Calculated properties

Si<sub>40</sub>N<sub>40</sub>O<sub>20</sub> glass, W<sub>Si</sub>, arithmetic mean over sites by hybrid DFT (HSE06) (remark: this method missed its lab check in oxides; a learned potential made the glass) => vertical level above valence band (charge +2 to +1) 1.38 eV, vertical level below conduction band (charge +2 to +1) 3.31 eV, vertical level above valence band (charge +1 to 0) 2.72 eV, vertical level below conduction band (charge +1 to 0) 1.96 eV, vertical level above valence band (charge 0 to +1) 0.91 eV, vertical level below conduction band (charge 0 to +1) 3.78 eV
amorphous TeO2, N on O's site, mean over sites by hybrid DFT (HSE06) (remark: this method missed its lab check; a learned potential made the glass; only 3 of 6 sites gave a value) => vertical level above valence band (charge +1 to 0) 3.59 eV, vertical level below conduction band (charge +1 to 0) 0.31 eV, vertical level above valence band (charge 0 to +1) 0.05 eV, vertical level below conduction band (charge 0 to +1) 3.86 eV
Zr<sub>18.18</sub>Al<sub>18.18</sub>O<sub>63.64</sub> glass, Nb<sub>Zr</sub>, arithmetic mean over sites by hybrid DFT (HSE06) (remark: this method missed its lab check; a learned potential made the glass; only 3 of 6 sites gave a value) => vertical level above valence band (charge 0 to -1) 5.37 eV, vertical level below conduction band (charge 0 to -1) -0.02 eV
Hf<sub>33.33</sub>O<sub>66.67</sub> glass, Os<sub>Hf</sub>, arithmetic mean over sites by hybrid DFT (HSE06) (remark: this method missed its lab check; a learned potential made the glass) => vertical level above valence band (charge -1 to -2) 5.02 eV, vertical level below conduction band (charge -1 to -2) 0.60 eV, vertical level above valence band (charge -2 to -1) 2.95 eV, vertical level below conduction band (charge -2 to -1) 2.67 eV
indium-gallium-zinc-oxygen glass (14.3 at.% In, 14.3 at.% Ga, 14.3 at.% Zn and 57.1 at.% O), indium-site gold (Au$_\text{In}$), mean across sites by hybrid DFT (HSE06) (remark: this method missed its lab check; a learned potential made the glass; often inside a band) => vertical level above valence band (charge -1 to -2) 3.66 eV, vertical level below conduction band (charge -1 to -2) -0.95 eV
Ti<sub>33.33</sub>O<sub>66.67</sub> glass, Lu<sub>Ti</sub>, arithmetic mean over sites by hybrid DFT (HSE06) (remark: this method missed its lab check; a learned potential made the glass) => vertical level above valence band (charge 0 to -1) 2.66 eV, vertical level below conduction band (charge 0 to -1) 1.58 eV
Zr<sub>33.33</sub>O<sub>66.67</sub> glass, Os<sub>Zr</sub>, arithmetic mean over sites by hybrid DFT (HSE06) (remark: this method missed its lab check; a learned potential made the glass) => vertical level above valence band (charge -1 to -2) 4.73 eV, vertical level below conduction band (charge -1 to -2) 0.48 eV, vertical level above valence band (charge -2 to -1) 2.85 eV, vertical level below conduction band (charge -2 to -1) 2.36 eV
Si<sub>33.33</sub>O<sub>66.67</sub> glass, electrons trapped by the film itself, arithmetic mean over sites by hybrid DFT (HSE06) (remark: this method missed its lab check; a learned potential made the glass; HSE06 spreads holes too much in silica; only 2 of 6 sites gave a value) => vertical level above valence band (charge -1 to -2) 8.76 eV, vertical level below conduction band (charge -1 to -2) -1.26 eV